Computed values

formula & space group & method & result \\
\hline
Fr₂Au₂P₂Se₆ & C2/m & r2SCAN+rVV10 & nearest neighbours (P–Se) 2.14 Å; nearest neighbours (Au–Se) 2.41 Å; nearest neighbours (Fr–Se) 3.74 Å \\
La₂CoCuAu & Cmcm & r2SCAN + SOC & spin magnetisation 0.10 T \\